La2NiZn3Ge4 (No. 115)
functional: r²SCAN
DOS at E_F: 0.33 per eV per atom

MgMn3Fe3P4 (No. 187)
functional: r²SCAN
DOS at E_F: 0.29 per eV per atom

AcCd (No. 221)
functional: r²SCAN
DOS at E_F: 1.06 per eV per atom

BaSrPdZn (No. 160)
functional: r²SCAN+rVV10
DOS at E_F: 0.52 per eV per atom

BaPdIn4 (No. 51)
functional: r²SCAN
DOS at E_F: 0.32 per eV per atom

SrRuIn4 (No. 63)
functional: r²SCAN
DOS at E_F: 0.68 per eV per atom

BaZnGa3 (No. 107)
functional: r²SCAN
DOS at E_F: 0.39 per eV per atom

Hf3Zr3GeSb2 (No. 189)
functional: r²SCAN
DOS at E_F: 0.27 per eV per atom

NbCoAl (No. 189)
functional: r²SCAN
DOS at E_F: 0.15 per eV per atom

Hf3Pd12Bi (No. 123)
functional: r²SCAN
DOS at E_F: 0.37 per eV per atom

Y2AgSe (No. 63)
functional: r²SCAN
DOS at E_F: 0.50 per eV per atom

MgGa2 (No. 191)
functional: r²SCAN
DOS at E_F: 0.31 per eV per atom

Sr2Ni3CuSb4 (P-4m2)
functional: r²SCAN
DOS at E_F: 0.46 per eV per atom

Mg2Ga2Al3 (No. 65)
functional: r²SCAN
DOS at E_F: 0.34 per eV per atom

Ti3Zn2Al2 (No. 71)
functional: r²SCAN
DOS at E_F: 0.52 per eV per atom

BaAg2GaTe4 (No. 121)
functional: r²SCAN+rVV10
DOS at E_F: 0.42 per eV per atom

LaPd4Cu2 (No. 139)
functional: r²SCAN
DOS at E_F: 0.38 per eV per atom

Mg3Ru2CuSn3 (No. 189)
functional: r²SCAN
DOS at E_F: 0.41 per eV per atom

CaLaNi4Ge2 (No. 187)
functional: r²SCAN
DOS at E_F: 0.58 per eV per atom

Ba4Sr5 (No. 193)
functional: r²SCAN
DOS at E_F: 0.75 per eV per atom

Ba6Pt2Au (P-31m)
functional: r²SCAN+rVV10
DOS at E_F: 0.64 per eV per atom

Mg3RhPd (No. 63)
functional: r²SCAN
DOS at E_F: 0.26 per eV per atom

AuP3 (No. 59)
functional: r²SCAN
DOS at E_F: 0.21 per eV per atom

Y4IrIn3 (P4/mmm)
functional: r²SCAN
DOS at E_F: 0.47 per eV per atom

CuMnVS4 (No. 74)
functional: r²SCAN
DOS at E_F: 0.32 per eV per atom

Ni2RhSe4 (No. 74)
functional: r²SCAN
DOS at E_F: 0.48 per eV per atom

Mo2CoIr (Pmm2)
functional: r²SCAN
DOS at E_F: 0.78 per eV per atom

ordered Ta2.5Nb0.5Sn (No. 115)
functional: r²SCAN
DOS at E_F: 1.16 per eV per atom

Sc4NiGe8 (No. 25)
functional: r²SCAN
DOS at E_F: 0.28 per eV per atom

Y5Sb4 (No. 193)
functional: r²SCAN+rVV10
DOS at E_F: 0.72 per eV per atom

TaNiSe3 (No. 40)
functional: r²SCAN+rVV10
DOS at E_F: 0.49 per eV per atom

Ba3Ga2 (C2/c)
functional: r²SCAN
DOS at E_F: 0.50 per eV per atom